Calculations on MnTi4S8 (P-3m1) with r2SCAN+rVV10 yield a Fermi-level density of states of 0.26 per eV per atom.
Calculations on O8 Pa3 Th1 (R-3m) with r2SCAN meta-GGA yield a Fermi-level density of states of 0.44 per eV per atom.
With r2SCAN meta-GGA, we obtain for Fe2 Zr13 (P-1) a Fermi-level density of states of 1.07 per eV per atom.
Calculations on SrPtZn11 (C2/m) with r2SCAN meta-GGA yield a Fermi-level density of states of 0.33 per eV per atom.
Calculations on Ag2 Ba8 Pd1 Rh1 (P2/m) with r2SCAN meta-GGA yield a Fermi-level density of states of 0.47 per eV per atom.
Calculations on Mg8Sn2Bi (C2/m) with r2SCAN meta-GGA yield a Fermi-level density of states of 0.29 per eV per atom.
With r2SCAN meta-GGA, we obtain for Al4 Hf1 Ru5 (P4/mmm) a Fermi-level density of states of 0.70 per eV per atom.
Calculations on Al1 Pd4 Ti3 (Pmma) with r2SCAN meta-GGA yield a Fermi-level density of states of 0.77 per eV per atom.
With r2SCAN meta-GGA, we obtain for GdRh2In (P4/mmm) a Fermi-level density of states of 0.18 per eV per atom.
Calculations on Cu6 Hf1 Y1 (Pmm2) with r2SCAN meta-GGA yield a Fermi-level density of states of 0.52 per eV per atom.
Calculations on Ca1 Ge1 Pt1 (P2$_1$/c) with r2SCAN meta-GGA yield a Fermi-level density of states of 0.20 per eV per atom.
With r2SCAN meta-GGA, we obtain for Fe4 Hf3 Sc1 (R-3m) a Fermi-level density of states of 0.25 per eV per atom.